DFT results

When Zr5Pb3 on top of SiGe(001) is calculated with r²SCAN, the specific interfacial energy is -0.26 J/m².
We ran r²SCAN and r²SCAN+rVV10 on vacancy-ordered double perovskite Cs2SnCl6 (Fm-3m) and found that its highest LO frequency of the IR-active modes is 322 1/cm.